## beta-La$_2$WO$_6$ [P2$_1$2$_1$2$_1$, no. 19], La$_\text{i}$ center, defect formation energy minimized over growth conditions
r²SCAN with HSE06 band edges results
remark: further charges may be stable
formation energy (E$_F$ = E$_g$/2): -0.11 eV

## dicalcium germanide (Ca$_2$Ge) [Fm$\bar{3}$m, no. 225], H$_\text{i}$ center, defect formation energy minimized over growth conditions
r²SCAN with HSE06 band edges results
remark: further charges may be stable
formation energy (E$_F$ = E$_g$/2): 0.58 eV

## C$_6$H$_4$Ag$_2$N$_2$O$_5$ [P2$_1$/c, no. 14], Vac$_\text{O}$ center, position 4e, fractional coordinates 0.18, 0.52, 0.25, with the crystal's decomposition phases as atomic reservoirs
r²SCAN+rVV10 with HSE06 band edges results
remark: further charges may be stable
formation energy (E$_F$ = E$_g$/2): 1.47 eV

## xenotime terbium phosphate, Ca$_\text{Tb}$ center, defect formation energy minimized over growth conditions
r²SCAN with HSE06 band edges results
remark: further charges may be stable
formation energy (E$_F$ = E$_g$/2): -1.10 eV

## silver bismuth sulfide (AgBiS$_2$) [R$\bar{3}$m, no. 166], Sr$_\text{Ag}$ center, defect formation energy minimized over growth conditions
r²SCAN with HSE06 band edges results
remark: further charges may be stable
formation energy (E$_F$ = E$_g$/2): 0.45 eV

## Ag$_2$CdGeTe$_3$Se [Cm, no. 8], Cr$_\text{Ge}$ center, defect formation energy minimized over growth conditions
r²SCAN+rVV10 with HSE06 band edges results
remark: further charges may be stable
formation energy (E$_F$ = E$_g$/2): 1.53 eV

## orthorhombic B5Bi3O12 [Pnma, #62], cerium substituting for bismuth, site 8d at 0.01 0.51 0.6, in the growth that favours it most
r²SCAN+rVV10 with HSE06 band edges results
formation energy (E$_F$ = E$_g$/2): 0.75 eV

## LaYTe$_3$ [Cmcm, no. 63], Y$_\text{La}$ center, defect formation energy minimized over growth conditions
r²SCAN+rVV10 with HSE06 band edges results
formation energy (E$_F$ = E$_g$/2): 0.28 eV

## C$_{12}$H$_{16}$CaK$_2$N$_{12}$O$_{16}$ [C2/m, no. 12], Li$_\text{Ca}$ center, in equilibrium with the competing phases the host would decompose into
r²SCAN+rVV10 with HSE06 band edges results
remark: further charges may be stable
formation energy (E$_F$ = E$_g$/2): 0.77 eV

## Sr$_2$ZnP$_2$ [Cmc2$_1$, no. 36], Vac$_\text{Zn}$ center, defect formation energy minimized over growth conditions
r²SCAN+rVV10 with HSE06 band edges results
formation energy (E$_F$ = E$_g$/2): 0.83 eV

## MgBeSi$_2$P$_4$ [I$\bar{4}$, no. 82], Li$_\text{Be}$ center, defect formation energy minimized over growth conditions
r²SCAN with HSE06 band edges results
remark: further charges may be stable
formation energy (E$_F$ = E$_g$/2): 0.40 eV

## alpha-gallium telluride, H$_\text{i}$ center, defect formation energy minimized over growth conditions
r²SCAN+rVV10 with HSE06 band edges results
formation energy (E$_F$ = E$_g$/2): 1.73 eV

## aluminum tantalate (AlTaO$_4$) [I4$_1$md, no. 109], H$_\text{i}$ center, defect formation energy minimized over growth conditions
r²SCAN with HSE06 band edges results
formation energy (E$_F$ = E$_g$/2): 0.36 eV

## tetragonal BeHgTe2 [I-42d, #122], hydrogen interstitial, in the growth that favours it most
r²SCAN+rVV10 with HSE06 band edges results
formation energy (E$_F$ = E$_g$/2): 1.97 eV

## PbC$_{12}$N$_4$H$_{10}$Br$_2$ [P$\bar{1}$, no. 2], Vac$_\text{Br}$ center, in equilibrium with the competing phases the host would decompose into
r²SCAN+rVV10 with HSE06 band edges results
remark: further charges may be stable
formation energy (E$_F$ = E$_g$/2): -0.04 eV

## iodine trichloride (ICl$_3$) [P2$_1$/c, no. 14], H$_\text{i}$ center, in equilibrium with the competing phases the host would decompose into
r²SCAN+rVV10 with HSE06 band edges results
formation energy (E$_F$ = E$_g$/2): 1.03 eV

## Bi$_6$GeTe$_{10}$ [R$\bar{3}$m, no. 166], Vac$_\text{Te}$ center, 6c site at fractional coordinates (0, 0, 0.18), growth optimized for forming this defect
r²SCAN+rVV10 with HSE06 band edges results
remark: further charges may be stable
formation energy (E$_F$ = E$_g$/2): 1.46 eV

## pentabismuth heptaoxide nitrate (Bi$_5$O$_7$(NO$_3$)) [P2$_1$/c, no. 14], Li$_\text{i}$ center, in equilibrium with the competing phases the host would decompose into
r²SCAN with HSE06 band edges results
remark: further charges may be stable
formation energy (E$_F$ = E$_g$/2): 1.16 eV

## tetragonal AgGaO4Zn2 [I-42m, #121], terbium substituting for silver, in equilibrium with the phases into which the crystal would decompose
r²SCAN with HSE06 band edges results
remark: further charges may be stable
formation energy (E$_F$ = E$_g$/2): 0.98 eV

## MgGa$_4$O$_7$ [C2/c, no. 15], Al$_\text{Mg}$ center, defect formation energy minimized over growth conditions
r²SCAN with HSE06 band edges results
formation energy (E$_F$ = E$_g$/2): -0.92 eV

## chalcopyrite CdSiSb$_2$, Sb$_\text{Si}$ center, defect formation energy minimized over growth conditions
r²SCAN+rVV10 with HSE06 band edges results
remark: further charges may be stable
formation energy (E$_F$ = E$_g$/2): 0.61 eV

## ullmannite-type IrSbSe, P$_\text{Se}$ center, defect formation energy minimized over growth conditions
r²SCAN with HSE06 band edges results
formation energy (E$_F$ = E$_g$/2): 0.56 eV

## CaMgB14 [Imma], Mg vacancy, in the growth that favours it most
r²SCAN with HSE06 band edges results
formation energy (E$_F$ = E$_g$/2): 1.53 eV

## monoclinic LaTaO4 [P21/c], O vacancy, site 4e at 0.16 -0.01 0.14, in the growth that favours it most
r²SCAN with HSE06 band edges results
remark: further charges may be stable
formation energy (E$_F$ = E$_g$/2): -1.46 eV

## BaGaSnH [P3m1, no. 156], Cr$_\text{Ga}$ center, in equilibrium with the competing phases the host would decompose into
r²SCAN with HSE06 band edges results
formation energy (E$_F$ = E$_g$/2): 1.10 eV

## magnesium silicide (Mg$_2$Si) [Fm$\bar{3}$m, no. 225], Vac$_\text{Mg}$ center, defect formation energy minimized over growth conditions
r²SCAN with HSE06 band edges results
formation energy (E$_F$ = E$_g$/2): 1.60 eV

## AgIn$_5$Se$_8$ [P$\bar{4}$2m, no. 111], Vac$_\text{In}$ center, 1b (0.5 0.5 0.5), allowed μ$_i$ giving the lowest defect E$_{form}$
r²SCAN+rVV10 with HSE06 band edges results
remark: further charges may be stable
formation energy (E$_F$ = E$_g$/2): 1.70 eV

## Ga$_3$AlN$_4$ [P$\bar{4}$3m, no. 215], Mg$_\text{Al}$ center, defect formation energy minimized over growth conditions
r²SCAN with HSE06 band edges results
remark: further charges may be stable
formation energy (E$_F$ = E$_g$/2): 1.02 eV

## hexagonal AlLa3S7Zn [P6_3, #173], sulfur vacancy, site 6c at 0.1 0.58 0.27, in the growth that favours it most
r²SCAN with HSE06 band edges results
remark: further charges may be stable
formation energy (E$_F$ = E$_g$/2): 1.01 eV

## GaSe$_2$ [P1, no. 1], H$_\text{i}$ center, defect formation energy minimized over growth conditions
r²SCAN+rVV10 with HSE06 band edges results
formation energy (E$_F$ = E$_g$/2): 1.16 eV

## AgAl3As2Se2 [P-4m2], Se on As's site, in the growth that favours it most
r²SCAN with HSE06 band edges results
formation energy (E$_F$ = E$_g$/2): 0.64 eV

## Cu$_2$ZnGeSe$_2$S$_2$ [Pmn2$_1$, no. 31], Vac$_\text{Zn}$ center, defect formation energy minimized over growth conditions
r²SCAN with HSE06 band edges results
formation energy (E$_F$ = E$_g$/2): 0.86 eV